DFT results

Compound, Symmetry, Theory, Result
NiBe₂, Fddd, "r2SCAN, harmonic", ratio of the lowest phonon gap's upper edge to its lower (1 if there is no gap) by r2SCAN 1; zero-point energy by r2SCAN 72.7 meV per atom; vibrational entropy at 298 K by r2SCAN 47.1 J/(mol K)
Zr₆C₂O, Pnnm, r2SCAN, energy above hull 69 meV/atom; cohesive energy 6.90 eV/atom; states at Fermi level 0.68 per eV per atom; unenhanced Sommerfeld coefficient 14.40 mJ/(mol K²); density 6.48 g/cm³
LaPtSn₂, Immm, r2SCAN, energy above hull 0.0 meV/atom; cohesive energy 4.98 eV/atom; states at Fermi level 0.38 per eV per atom; unenhanced Sommerfeld coefficient 3.56 mJ/(mol K²); density 9.51 g/cm³; formation energy with spin-orbit coupling -0.939 eV/atom
ZrPd2Ga, Fm-3m, PBEsol+DMFT, electronic heat capacity coefficient γ 6.300 mJ/(mol K²)
Sc8AsP3Te3, R-3m, r2SCAN, energy above hull 82 meV/atom; cohesive energy 4.90 eV/atom; states at Fermi level 0.50 per eV per atom; unenhanced Sommerfeld coefficient 17.7 mJ/(mol K²); density 4.42 g/cm³; formation energy with spin-orbit coupling -1.428 eV/atom
Lu₂Mn₁₂P₇, P6̄, r2SCAN, energy above hull 3 meV/atom; cohesive energy 4.14 eV/atom; states at Fermi level 0.55 per eV per atom; unenhanced Sommerfeld coefficient 27.5 mJ/(mol K²); density 7.05 g/cm³
La2MgNi16, R3m, r2SCAN, energy above hull 30 meV/atom; cohesive energy 4.57 eV/atom; states at Fermi level 1.03 per eV per atom; unenhanced Sommerfeld coefficient 46.2 mJ/(mol K²); density 8.36 g/cm³
MgPt₂Sn₂, Pmmn, r2SCAN, energy above hull 52 meV/atom; cohesive energy 4.55 eV/atom; states at Fermi level 0.29 per eV per atom; unenhanced Sommerfeld coefficient 3.40 mJ/(mol K²); density 10.96 g/cm³; formation energy with spin-orbit coupling -0.596 eV/atom
magnesium metaborate (MgB2O4), Pbcn, r2SCAN, vibrational entropy (50 K) 4.9 J/(mol K); vibrational entropy (100 K) 19.6 J/(mol K); vibrational entropy (200 K) 56.7 J/(mol K); vibrational entropy (298 K) 91.0 J/(mol K); vibrational entropy (600 K) 175.7 J/(mol K); vibrational entropy (1000 K) 252.7 J/(mol K)
Ti₂N₂S, P3̄m1, PBEsol, lowest optical phonon at the zone centre (negative if imaginary) 158.1 cm⁻¹; mean linear thermal expansion coefficient at 300 K 8.624 10⁻⁶/K; thermal expansion coefficient across the c axis at 300 K 7.126 10⁻⁶/K; thermal expansion coefficient along the c axis at 300 K 11.62 10⁻⁶/K; mean Grüneisen parameter at 300 K 1.756; heat capacity at constant pressure at 300 K 96.70 J/(mol K)
Ti₂ReIr, Fm3̄m, "r2SCAN, harmonic", ratio of the lowest phonon gap's upper edge to its lower (1 if there is no gap) by r2SCAN 1.06; zero-point energy by r2SCAN 38.8 meV per atom; vibrational entropy at 298 K by r2SCAN 111.2 J/(mol K)
Ca2NdRuO6, Pc, "r2SCAN+rVV10, quasi-harmonic to first order, at constant pressure, with the electrons' part, if any", heat capacity at constant pressure at 300 K by r2SCAN 200 J/(mol K)